Computed values

HISS gives RhSn2 (I4/mcm, tetragonal) (-1% (001) biaxial strain) a minimum optical phonon frequency ω_min at the Γ point (imaginary modes negative) of 103.4 cm^-1.
r2SCAN predicts that Ta2Ru3Rh3 (Pmmm) has a distance between nearest rhodium atoms of 2.73 Å, a minimum Ru–Rh interatomic distance of 2.73 Å and a minimum Ta–Ru interatomic distance of 2.73 Å.
HSE06 predicts that RhSiTe3 (R-3) has a theoretical monolayer band gap of 1.24 eV.
r2SCAN+rVV10 predicts that TiMo2Se4S2 (P3m1, trigonal) has a sulfur 3p band centre (filled states only, Fermi level at zero) of -3.11 eV.